Computed values

Ni<sub>3</sub>Zn<sub>4</sub> (space group #176) by r2SCAN => energy above hull 67 meV/atom, cohesive energy 3.01 eV/atom, states at Fermi level 0.48 per eV per atom, unenhanced Sommerfeld coefficient 7.91 mJ/(mol K²), density 8.69 g/cm³
Y6CSe2S3 (space group C2/m) by r2SCAN => energy above hull 28 meV/atom, cohesive energy 5.81 eV/atom, states at Fermi level 0.24 per eV per atom, unenhanced Sommerfeld coefficient 6.6 mJ/(mol K²), density 5.13 g/cm³
Ba2MgPt4Sb3 (space group P-4m2) by r2SCAN => energy above hull 37 meV/atom, cohesive energy 4.54 eV/atom, states at Fermi level 0.44 per eV per atom, unenhanced Sommerfeld coefficient 10.4 mJ/(mol K²), density 10.08 g/cm³, formation energy with spin-orbit coupling -0.888 eV/atom
LaPdAl3 (space group Pnma) by r2SCAN => energy above hull 47 meV/atom, cohesive energy 4.46 eV/atom, states at Fermi level 0.37 per eV per atom, unenhanced Sommerfeld coefficient 4.40 mJ/(mol K²), density 5.37 g/cm³
ZrMnSi (space group Pnma) by r2SCAN => energy above hull 0.0 meV/atom, cohesive energy 5.30 eV/atom, states at Fermi level 0.24 per eV per atom, unenhanced Sommerfeld coefficient 1.74 mJ/(mol K²), density 5.94 g/cm³
Hf<sub>5</sub>Te<sub>8</sub> (space group #12) by r2SCAN+rVV10 => energy above hull 0.0 meV/atom, cohesive energy 5.05 eV/atom, states at Fermi level 0.40 per eV per atom, unenhanced Sommerfeld coefficient 12.2 mJ/(mol K²), density 8.64 g/cm³, formation energy with spin-orbit coupling -0.927 eV/atom
Ca<sub>2</sub>In (space group #62) by r2SCAN => energy above hull 0.0 meV/atom, cohesive energy 2.66 eV/atom, states at Fermi level 0.65 per eV per atom, unenhanced Sommerfeld coefficient 4.62 mJ/(mol K²), density 3.36 g/cm³
FeRh<sub>4</sub>Al<sub>5</sub> (space group #123) by r2SCAN => energy above hull 10 meV/atom, cohesive energy 5.41 eV/atom, states at Fermi level 0.23 per eV per atom, unenhanced Sommerfeld coefficient 5.5 mJ/(mol K²), density 7.79 g/cm³
Sc4As3Te (space group P63/mmc) by r2SCAN => energy above hull 1 meV/atom, cohesive energy 4.95 eV/atom, states at Fermi level 0.23 per eV per atom, unenhanced Sommerfeld coefficient 4.40 mJ/(mol K²), density 5.10 g/cm³, formation energy with spin-orbit coupling -1.577 eV/atom
Ta<sub>2</sub>CuSi (space group #38) by r2SCAN => energy above hull 91 meV/atom, cohesive energy 6.49 eV/atom, states at Fermi level 0.39 per eV per atom, unenhanced Sommerfeld coefficient 3.68 mJ/(mol K²), density 12.57 g/cm³, formation energy with spin-orbit coupling -0.372 eV/atom
Ca<sub>2</sub>Pt<sub>4</sub>CuP<sub>3</sub> (space group #115) by r2SCAN => energy above hull 119 meV/atom, cohesive energy 4.95 eV/atom, states at Fermi level 0.41 per eV per atom, unenhanced Sommerfeld coefficient 9.6 mJ/(mol K²), density 9.88 g/cm³, formation energy with spin-orbit coupling -0.838 eV/atom
Zr<sub>2</sub>Nb<sub>3</sub>Fe (space group #166) by r2SCAN => energy above hull 40 meV/atom, cohesive energy 5.90 eV/atom, states at Fermi level 0.76 per eV per atom, unenhanced Sommerfeld coefficient 10.74 mJ/(mol K²), density 7.59 g/cm³
MnPtCuZn (space group F-43m) by r2SCAN => energy above hull 45 meV/atom, cohesive energy 3.97 eV/atom, states at Fermi level 0.32 per eV per atom, unenhanced Sommerfeld coefficient 3.04 mJ/(mol K²), density 11.37 g/cm³, formation energy with spin-orbit coupling -0.384 eV/atom
NiTa8C4S8 (space group R-3m) by r2SCAN => energy above hull 18 meV/atom, cohesive energy 6.84 eV/atom, states at Fermi level 0.21 per eV per atom, unenhanced Sommerfeld coefficient 10.5 mJ/(mol K²), density 9.35 g/cm³, formation energy with spin-orbit coupling -1.001 eV/atom
CdBiSb (space group #1) by r2SCAN+rVV10 => energy above hull 116 meV/atom, cohesive energy 2.16 eV/atom, states at Fermi level 0.37 per eV per atom, unenhanced Sommerfeld coefficient 2.64 mJ/(mol K²), density 8.49 g/cm³, formation energy with spin-orbit coupling 0.073 eV/atom
CsMnUTe3 (space group Cmcm) by r2SCAN+rVV10 => energy above hull 0.0 meV/atom, cohesive energy 4.03 eV/atom, states at Fermi level 0.25 per eV per atom, unenhanced Sommerfeld coefficient 3.48 mJ/(mol K²), density 6.05 g/cm³, formation energy with spin-orbit coupling -1.047 eV/atom
Y<sub>4</sub>Pt<sub>3</sub>Zn (space group #25) by r2SCAN => energy above hull 0.0 meV/atom, cohesive energy 5.49 eV/atom, states at Fermi level 0.57 per eV per atom, unenhanced Sommerfeld coefficient 10.72 mJ/(mol K²), density 9.32 g/cm³, formation energy with spin-orbit coupling -1.099 eV/atom
La3IrIn (space group Cmmm) by r2SCAN => energy above hull 10 meV/atom, cohesive energy 4.93 eV/atom, states at Fermi level 0.61 per eV per atom, unenhanced Sommerfeld coefficient 7.15 mJ/(mol K²), density 7.82 g/cm³, formation energy with spin-orbit coupling -0.660 eV/atom
Au<sub>5</sub>In<sub>2</sub>Al (space group #8) by r2SCAN => energy above hull 67 meV/atom, cohesive energy 3.39 eV/atom, states at Fermi level 0.31 per eV per atom, unenhanced Sommerfeld coefficient 5.76 mJ/(mol K²), density 13.14 g/cm³, formation energy with spin-orbit coupling -0.207 eV/atom
MnCuTlS3 (space group P2_1/m) by r2SCAN => energy above hull 38 meV/atom, cohesive energy 3.59 eV/atom, states at Fermi level 0.32 per eV per atom, unenhanced Sommerfeld coefficient 4.44 mJ/(mol K²), density 5.69 g/cm³, formation energy with spin-orbit coupling -0.555 eV/atom
Ti2BC (space group Cmcm) by r2SCAN => energy above hull 34 meV/atom, cohesive energy 6.74 eV/atom, states at Fermi level 0.36 per eV per atom, unenhanced Sommerfeld coefficient 3.36 mJ/(mol K²), density 4.68 g/cm³
La4BiSbS2 (space group P2/m) by r2SCAN+rVV10 => energy above hull 53 meV/atom, cohesive energy 5.44 eV/atom, states at Fermi level 0.48 per eV per atom, unenhanced Sommerfeld coefficient 8.96 mJ/(mol K²), density 6.54 g/cm³, formation energy with spin-orbit coupling -1.885 eV/atom
Y<sub>3</sub>RhPd (space group #2) by r2SCAN => energy above hull 45 meV/atom, cohesive energy 5.10 eV/atom, states at Fermi level 0.71 per eV per atom, unenhanced Sommerfeld coefficient 8.40 mJ/(mol K²), density 6.57 g/cm³
Ca<sub>8</sub>Mg<sub>2</sub>Cu (space group #12) by r2SCAN => energy above hull 62 meV/atom, cohesive energy 2.18 eV/atom, states at Fermi level 1.09 per eV per atom, unenhanced Sommerfeld coefficient 28.3 mJ/(mol K²), density 1.88 g/cm³